Simulation summary

Cu₂MnGaS₄ (I-42m) (300 K) was studied in DFT-r2SCAN, where its Λ_median of heat-carrying phonons equals 150 nm, its median phonon group velocity (heat-carrying modes) equals 2.5 km s⁻¹ and its median lifetime of heat-carrying phonons equals 56 ps.